crystal & space group & theory & result \\
\hline
LaTi2Al4 & I4/mmm & TPSS & cell volume (14 atoms) 263.7 Å³; volume per atom 18.84 Å³ \\
antifluorite Li2S & - & GGA-PBEsol & cell volume (Z = 4) 180.8 Å³ \\
rhombohedral WSSe & R3m & PBE+D3(BJ) & cell volume (hexagonal axes) 166.2 Å³; number of formula units Z 3; volume per atom 18.46 Å³ \\
monoclinic Pd5Ni & C2/m & r2SCAN meta-GGA & cell volume (Z = 2) 173.2 Å³; volume per atom 14.43 Å³ \\
beta-KBiS2 & - & GGA-PBEsol & cell volume (hexagonal axes) 319.0 Å³; number of atoms in the cell 12; volume per atom 26.59 Å³ \\
orthorhombic NaAg3O2 & Ibam & HSE06 hybrid DFT & cell volume 390.7 Å³; number of formula units Z 4 \\
orthorhombic Y2MgIr2 & Immm & r2SCAN meta-GGA & cell volume (Z = 2) 208.7 Å³; volume per atom 20.87 Å³ \\
orthorhombic TiNbCoNiSi2 & Pmn21 & r2SCAN meta-GGA & cell volume 156.8 Å³; number of atoms in the cell 12; volume per atom 13.07 Å³ \\
monoclinic BaLaBiH8 & C2 & GGA-PBEsol & cell volume 300.5 Å³; number of atoms in the cell 22 \\
tetragonal Hf2RuSi2 & P4/mbm & MACE-MPA-0 (machine-learned potential) & cell volume (10 atoms) 162.4 Å³ \\
rhombohedral BaTiO3 & R3m & GGA-PBEsol & cell volume (hexagonal axes) 190.4 Å³; number of formula units Z 3; volume per atom 12.70 Å³ \\
monoclinic Ga2AlAsTe3 & Cm & r²SCAN+rVV10 & cell volume 400.3 Å³; number of atoms in the cell 14; volume per atom 28.59 Å³ \\
trigonal Lu4NH4 & P-3m1 & r²SCAN+rVV10 & cell volume (9 atoms) 116.3 Å³ \\
KLu(SeO4)2 & R-3 & r2SCAN meta-GGA & cell volume (hexagonal axes, Z = 3) 553.0 Å³ \\
tetragonal NbTi2AlB & P4/mmm & r2SCAN meta-GGA & cell volume 78.55 Å³; number of formula units Z 1 \\
CaRhSe3 & Cmcm & r2SCAN meta-GGA & cell volume (20 atoms) 419.7 Å³ \\
Al4PAs3 & P3m1 & DFT-LDA & cell volume 173.8 Å³; number of formula units Z 1 \\
monoclinic MnCo2Ni8 & C2/m & MEAM (force field) & cell volume 244.3 Å³; number of atoms in the cell 22 \\
monoclinic Mg4ZnCdS6 & C2/m & WC & cell volume (24 atoms) 428.7 Å³ \\
hexagonal Ag2Hg & P-6m2 & PET-OMAD-S (machine-learned potential) & cell volume 54.98 Å³; number of formula units Z 1 \\
Mo2CoNi3Si3 & Pnma & r2SCAN meta-GGA & cell volume 439.2 Å³; number of atoms in the cell 36 \\
rhombohedral CaBi2O4 & R-3m & HSE06+D3 & cell volume (hexagonal axes) 372.5 Å³; number of formula units Z 3; volume per atom 17.74 Å³ \\
orthorhombic YCuO3 & Cmme & r²SCAN+U & cell volume 245.0 Å³; number of atoms in the cell 20; volume per atom 12.25 Å³ \\
cubic ScMnCuPt & F-43m & GGA-PBEsol & cell volume (Z = 4) 244.3 Å³ \\
monoclinic BaSr2Au2 & P21/m & r2SCAN meta-GGA & cell volume (10 atoms) 362.0 Å³ \\
tetragonal PtHgSeTe & P4/mmm & GGA-PBEsol & cell volume 87.31 Å³; number of atoms in the cell 4 \\
rhombohedral Al2Se2Te & R3m & DFT-LDA & cell volume (hexagonal axes) 338.6 Å³; number of formula units Z 3; volume per atom 22.58 Å³ \\
Li5Ta6Se12 & P-31m & r2SCAN meta-GGA & cell volume 434.5 Å³; number of formula units Z 1; volume per atom 18.89 Å³ \\
triclinic BaAg2Te2O8 & P1 & r2SCAN meta-GGA & cell volume 204.9 Å³; number of atoms in the cell 13 \\
Si2N2O & Cmc21 & DFT-LDA & cell volume (20 atoms) 236.6 Å³ \\
tetragonal ReCu & P4/mmm & GGA-PBE & cell volume (2 atoms) 27.18 Å³; volume per atom 13.59 Å³ \\
orthorhombic LiAlSi2C3 & Cmc21 & r2SCAN meta-GGA & cell volume (Z = 4) 279.2 Å³ \\